Q: What does r2SCAN give for the (101) surface of Ti5Rh in Cmcm?
A: The work function is 3.96 eV.

Task: estimate the r²SCAN+rVV10 result for the (101) surface of CuGaGeTe4 in I-4 (ending in Te over Ge).
Answer: work function 5.36 eV

Q: What does r²SCAN+rVV10 give for the (20-1) surface of Sn2TeSe3 in Pm (ending in Sn over Se, Se, Sn and Te)?
A: The work function is 5.15 eV.

Q: What does r²SCAN+rVV10 give for the (101) face of BaGa₄ intermetallic in I4/mmm, No. 139?
A: The work function is 2.53 eV.

Q: What does r2SCAN give for the (011) face of Y₄MgZn₃ intermetallic in Pmmm, No. 47 (terminated by YZn over YZn and YZn)?
A: The work function is 3.47 eV.

Q: What does r2SCAN give for the (010) face of MnFeAl₁₂ intermetallic in Amm2, No. 38?
A: The work function is 3.93 eV.

Task: estimate the r2SCAN result for the (001) face of Ca₅Pd₂In intermetallic in I4/mcm, No. 140 (terminated by In over 2 Ca).
Answer: work function 4.14 eV

Task: estimate the r2SCAN result for the (110) face of PuOsB₄ (plutonium osmium boride) in Cmmm, No. 65 (terminated by 2 B over Pu).
Answer: work function 3.99 eV

Task: estimate the r2SCAN result for the (100) surface of Mn3ZnC in Pm-3m (ending in Mn2C over MnZn).
Answer: work function 4.23 eV

Task: estimate the MVS result for the (11-20) surface of Ba3Au in R-3m (6.9 Å film).
Answer: work function 2.34 eV

Task: estimate the r2SCAN result for the (001) face of FeCo₅Ga₂ intermetallic in I4/mmm, No. 139.
Answer: work function 4.50 eV

Q: What does r2SCAN give for the (311) face of Pd₂ZrGa intermetallic in Fm3̄m, No. 225?
A: The work function is 4.16 eV.

Q: What does RPBE give for the (021) face of epsilon-Ag₃Sn?
A: The work function is 4.15 eV.

Task: estimate the r2SCAN result for the (103) surface of Pt3AgZn2 in P4/mmm (ending in Pt over PtAgZn2).
Answer: work function 4.96 eV

Q: What does r2SCAN give for the (0001) face of Co₂CuTe (cobalt copper telluride) in P3̄m1, No. 164?
A: The work function is 4.41 eV.

Q: What does r2SCAN give for the (101̄1) face of La₇Pt₃ intermetallic in P6₃mc, No. 186 (terminated by 3 La over La)?
A: The work function is 2.59 eV.